Simulation summary

Compound	Symmetry	System	Functional	Remark	Result
orthorhombic BaMg2Zn3	Cmcm	-	DFT (r2SCAN)	elastically unstable	elastic constant (C11) 58.8 GPa; elastic constant (C12) 38.4 GPa; elastic constant (C13) 20.5 GPa; elastic constant (C22) 42.5 GPa; elastic constant (C23) 31.0 GPa; elastic constant (C33) 56.4 GPa
monoclinic CsRb2InCl4	P2/m	-	r2SCAN+rVV10	-	volume 35.8 Å³/atom
monoclinic Ag2VO2(PO4)	C2/m	-	GW (G₀W₀@r2SCAN)	-	calculated least direct gap 3.71 eV; quasiparticle weight at valence top 0.74; quasiparticle weight at conduction bottom 0.70; calculated band gap with spin-orbit coupling 3.62 eV; calculated least direct gap with spin-orbit coupling 3.67 eV
interface between Au (111) and WO2 (100)	-	-	r2SCAN+rVV10	-	work of separation 1.26 J/m²; work of adhesion (at most twice the metal's surface energy) 1.26 J/m²; contact angle 88 degrees; spacing 2.25 Å
hexagonal RbLuO2	P6_3/mmc	-	DFT (PBEsol)	-	shear modulus (Hill average) 54.16 GPa; Young's modulus (Hill average) 135.9 GPa; elastic constant C11 202.5 GPa; elastic constant C12 56.24 GPa; elastic constant C13 36.41 GPa
orthorhombic SrPt6Au6	Immm	-	DFT (r2SCAN)	-	colour CIELAB (L*) 81; colour CIELAB (a*) 1; colour CIELAB (b*) 3; colour CIELAB (C*) 3
Ag2ScAlO4	P-3m1	at 300 K	DFT (r2SCAN)	-	cubic forces at classical thermal displacements percent of harmonic 16; four phonon percent of heat carrying phonons scattering 13; tunnelling percent of conductivity 1
La2MgCu2	P4/mbm	-	DFT (r2SCAN)	-	resistivity times mean free path along worst axis 16.9 ×10⁻¹⁶ Ω m²